Computed values

CaAlO(BO3) in Ccc2, electrons
functional: r²SCAN + spin-orbit coupling
Seebeck coefficient (1e+18 cm⁻³ doping, 600 K): -502 uV/K
Seebeck coefficient (1e+19 cm⁻³ doping, 600 K): -306 uV/K
Seebeck coefficient (1e+20 cm⁻³ doping, 600 K): -130 uV/K

SrZrSi3O9 in P-6c2, electrons
functional: r²SCAN + spin-orbit coupling
Seebeck coefficient (1e+18 cm⁻³ doping, 600 K): -632 uV/K
Seebeck coefficient (1e+19 cm⁻³ doping, 600 K): -436 uV/K
Seebeck coefficient (1e+20 cm⁻³ doping, 600 K): -257 uV/K
Seebeck coefficient (1e+21 cm⁻³ doping, 600 K): -145 uV/K

calcium peroxide in C2/c, No. 15, mobile holes (h⁺)
functional: HSE06 + spin-orbit coupling
Seebeck coefficient (1e+18 cm⁻³ doping, 600 K): 652 uV/K
Seebeck coefficient (1e+19 cm⁻³ doping, 600 K): 454 uV/K
Seebeck coefficient (1e+20 cm⁻³ doping, 600 K): 261 uV/K
Seebeck coefficient (1e+21 cm⁻³ doping, 600 K): 111 uV/K

potassium hexacyanoplatinate(IV) in P3̄1m, No. 162, mobile holes (h⁺)
functional: HSE06 + spin-orbit coupling
remark: The holes are so heavy that they may hop rather than move in bands, which the calculation assumes
Seebeck coefficient (1e+18 cm⁻³ doping, 600 K): 758 uV/K
Seebeck coefficient (1e+19 cm⁻³ doping, 600 K): 560 uV/K
Seebeck coefficient (1e+20 cm⁻³ doping, 600 K): 360 uV/K
Seebeck coefficient (1e+21 cm⁻³ doping, 600 K): 151 uV/K